Simulation summary

We ran r2SCAN with HSE06 band edges on an O-for-N substitution (O(N)) in chalcopyrite-type CuPN2 (in equilibrium with the phases into which the crystal would decompose) and found that its formation energy with Fermi level at valence band top (charge +1) is 0.28 eV, its formation energy with Fermi level at valence band top (charge 0) is 2.57 eV and its formation energy with Fermi level at valence band top (charge -1) is 4.51 eV.
When YCuMnTe3 (Cmcm) is calculated with r2SCAN+rVV10, the formation energy is -0.82 eV/atom.
When orthorhombic K2NaInBi2 (Ibam) is calculated with r2SCAN+rVV10, the energy above hull is 0.0 meV/atom, the cohesive energy is 2.30 eV/atom, the density is 4.94 g/cm³ and the formation energy with spin-orbit coupling is -0.511 eV/atom.
We ran HSE06 + spin-orbit coupling on beta-MoGe2 (I4/mmm) and found that its undoped Seebeck coefficient (a, 300 K) is 13 μV/K, its undoped Seebeck coefficient (a, 600 K) is 23 μV/K, its undoped Seebeck coefficient (a, 900 K) is 29 μV/K, its undoped Seebeck coefficient (c, 300 K) is -16 μV/K, its undoped Seebeck coefficient (c, 600 K) is -46 μV/K and its undoped Seebeck coefficient (c, 900 K) is -81 μV/K.